DFT results

[r2SCAN+rVV10] cubic Cs2Pb2O3 (I2_13): shear modulus of elasticity = 10 GPa, E-modulus = 26 GPa
[DFT-r2SCAN] orthorhombic ordered Ba0.5Sr1.5Si (Pmc2_1): shear modulus of elasticity = 17.5 GPa, E-modulus = 44.0 GPa, Poisson's ratio σ = 0.25, theoretical density = 3.63 g/cm3, bulk modulus B = 29.6 GPa, universal anisotropy = 0.18
[DFT-r2SCAN] Cs2KScF6 (Fm-3m): shear modulus of elasticity = 19 GPa, E-modulus = 49 GPa
[DFT-r2SCAN] tetragonal Mg2NF (I4_1/amd): shear modulus of elasticity = 78.7 GPa, E-modulus = 192 GPa, Poisson's ratio σ = 0.22, theoretical density = 3.10 g/cm3, bulk modulus B = 106 GPa, universal anisotropy = 0.82 [measured: density 3.07 g/cm³ (tetragonal, X-ray density, powder X-ray diffraction)]